Calculations on orthorhombic barium metasilicate with Boltzmann equation in r2SCAN yield a proportion of κL due to wave-like phonon tunnelling at 300 K (Boltzmann equation, r2SCAN) of 25.24 %, a r2SCAN Boltzmann-transport lattice thermal conductivity anisotropy (highest/lowest direction) at 300 K of 3.31, a 300 K lattice thermal conductivity (LTC) in the lowest-κ direction from r2SCAN Boltzmann transport calculations of 0.73 W m⁻¹ K⁻¹, a mean relative phonon linewidth at 300 K (r2SCAN) of 7.7 % and a directionally averaged lattice thermal conductivity κL at 300 K from the r2SCAN phonon BTE of 1.32 W m⁻¹ K⁻¹.
Calculations on boron monosulfide (BS) (P6_3/mmc) with Boltzmann equation in r2SCAN+rVV10 yield a proportion of κL due to wave-like phonon tunnelling at 300 K (Boltzmann equation, r2SCAN) of 0.04 %, a mode-averaged phonon linewidth normalized by frequency at 300 K in r2SCAN with van der Waals corrections of 0.3 % and a directionally averaged lattice thermal conductivity κL at 300 K from the r2SCAN phonon BTE of 163.30 W m⁻¹ K⁻¹.
With Boltzmann equation in r2SCAN+rVV10, we obtain for CuCd2GaTe4 (I-42m) a proportion of κL due to wave-like phonon tunnelling at 300 K (Boltzmann equation, r2SCAN) of 2.36 %, a r2SCAN Boltzmann-transport lattice thermal conductivity anisotropy (highest/lowest direction) at 300 K of 1.19, a 300 K lattice thermal conductivity (LTC) in the lowest-κ direction from r2SCAN Boltzmann transport calculations of 3.80 W m⁻¹ K⁻¹, a mean relative spectral width of the phonon modes at 300 K from Boltzmann transport theory at the r²SCAN level of 1.83 % and an average lattice thermal conductivity at 300 K (r2SCAN+rVV10) of 4.3 W m⁻¹ K⁻¹.
With Boltzmann equation in r2SCAN+rVV10, we obtain for W3MoS8 (P-6m2) a proportion of κL due to wave-like phonon tunnelling at 300 K (Boltzmann equation, r2SCAN) of 0.00 %, a r2SCAN Boltzmann-transport lattice thermal conductivity anisotropy (highest/lowest direction) at 300 K of 104.97, a 300 K lattice thermal conductivity (LTC) in the lowest-κ direction from r2SCAN Boltzmann transport calculations of 1.75 W m⁻¹ K⁻¹, a mean relative spectral width of the phonon modes at 300 K from Boltzmann transport theory at the r²SCAN level of 0.10 % and an average lattice thermal conductivity at 300 K (r2SCAN+rVV10) of 123.0 W m⁻¹ K⁻¹.